Computed values

Task: estimate the r2SCAN result for AuMgO2 in Cmmm (at T = 300 K).
Answer: frequency below which heat is carried (50%) 73 cm-1 and frequency below which heat is carried (90%) 214 cm-1

Q: What does PBEsol give for GeSi5 in P-6m2?
A: The calculated widest gap near the Fermi level is 0.263 eV and the calculated gap between filled and empty levels is 0.263 eV.

Q: What does r²SCAN+U give for K3MoO4 in Pmn21?
A: The site moments (Mo) is 0.41 μB.

Task: estimate the r2SCAN result for B10Ba2Pt in Pbam.
Answer: volume 11.8 Å³/atom

Task: estimate the r2SCAN result for the (100) surface of Pd7InSb2 in I4/mmm (4.0 Å film).
Answer: density of states within about 0.2 eV of the Fermi level 0.537 states/eV per atom

Q: What does r2SCAN give for AgGa2SiSr in Imm2 (remark: metallic, and in good metals electrons carry most of the heat)?
A: The bulk over shear modulus is 1.67, the longitudinal sound speed is 4.50 km/s, the transverse sound speed is 2.60 km/s, the mean sound speed is 2.89 km/s, the Debye temperature is 314 K and the minimum lattice thermal conductivity is 0.72 W/(m K).

Q: What does PBEsol give for NaLaVO4 in P4/nmm (-1.5% uniaxial strain along [001]) (remark: not the ground state; without LO-TO splitting)?
A: The top optical phonon is 890 cm-1.

Q: What does r2SCAN give for Al3BrGe3Li4O12 in P-43n (at T = 300 K)?
A: The lattice thermal conductivity is 7.1 W/(m K), the isotopically pure lattice thermal conductivity is 7.1 W/(m K), the lattice thermal conductivity in 100 nm grains is 3.5 W/(m K), the lattice thermal diffusivity is 3.4 mm²/s, the isochoric heat capacity is 2.07 MJ/(m³ K) and the heat capacity weighted anharmonic linewidth percent of frequency is 1.6.

Task: estimate the r2SCAN result for HfO5Zn3 in Pca21.
Answer: volume 11.5 Å³/atom

Task: estimate the r2SCAN result for As2SeSiY4 in I-4m2.
Answer: reflectance (450 nm) 34 %, reflectance (550 nm) 35 %, reflectance (633 nm) 35 % and reflectance (650 nm) 35 %

Q: What does r2SCAN give for CPd2V2 in R-3m?
A: The nearest neighbours (V–C) is 2.00 Å and the nearest neighbours (V–Pd) is 2.66 Å.

Task: estimate the r²SCAN+rVV10 result for AsBaPd in P63/mmc.
Answer: states at the Fermi level 0.61 per eV per atom

Task: estimate the HSE06 + spin-orbit coupling result for electron transport in C10H16Ag2I4N4 in P-1.
Answer: highest power factor over relaxation time (300 K) 5.4 ×10¹⁰ W/(m K² s), highest power factor over relaxation time (600 K) 8.6 ×10¹⁰ W/(m K² s) and highest power factor over relaxation time (900 K) 9.8 ×10¹⁰ W/(m K² s)

Task: estimate the r2SCAN result for CoCrNi14 in Amm2.
Answer: mean Bader basin volume (Cr) 9.6 Å³, mean Bader basin volume (Co) 10.7 Å³ and mean Bader basin volume (Ni) 10.8 Å³

Q: What does r2SCAN give for Hg2O3Zn in Cmc21?
A: The bulk modulus is 109 GPa.

Task: estimate the r2SCAN result for F2OTe in P21.
Answer: energy above hull 0.0 meV/atom, cohesive energy 3.54 eV/atom, density 4.91 g/cm³ and formation energy with spin-orbit coupling -1.803 eV/atom